Simulation summary

the RPA on the bulk modulus (on r2SCAN's orbitals) gives YNi2Si2 (space group I4/mmm) a RPA bulk modulus of 144.8 GPa. the RPA on the bulk modulus (on r2SCAN's orbitals) predicts that Hf3Zr2Ni2 (space group C2/m) has a RPA bulk modulus of 128 GPa. the RPA on the bulk modulus (on PBEsol's orbitals) gives Na2WO4 (space group Fd-3m) a RPA bulk modulus of 59 GPa.